Ti3CO3 (C2/m) was studied in r2SCAN+rVV10, where its net magnetic moment equals 0.00 μB per formula unit.